{"compound": "Bi6Ti3MoO18", "space_group": "#1", "method": "r²SCAN shifted to the HSE06 gap", "onset of direct absorption at 1 per μm [eV]": 3.38, "calculated onset above band gap [eV]": 0.16, "onset of direct absorption at 10 per μm [eV]": 3.95, "direct absorption at 589 nm [per μm]": 0.00, "efficiency of an ideal solar cell 0.5 μm thick by direct absorption [%]": 1.6}
{"compound": "Rb2SeBr2Cl4", "space_group": "#139", "method": "r²SCAN+rVV10 shifted to the HSE06 gap", "onset of direct absorption at 1 per μm [eV]": 3.06, "calculated onset above band gap [eV]": 0.48, "onset of direct absorption at 10 per μm [eV]": 3.13, "direct absorption at 589 nm [per μm]": 0.00, "efficiency of an ideal solar cell 0.5 μm thick by direct absorption [%]": 3.2}